First-principles data

## Zr2Pd2AgAuIn2 (P-4m2)
DFT-r2SCAN results
L* value: 70
a* value: 1
CIELAB yellow-blue coordinate b*: 1
CIELAB chroma: 2